{"compound": "melt-quenched amorphous Al0.41Ca0.27Ge0.21Si0.11O1.52", "method": "r2SCAN meta-GGA", "remark": "a learned potential made the glass", "static relative permittivity ε_r": 9.046}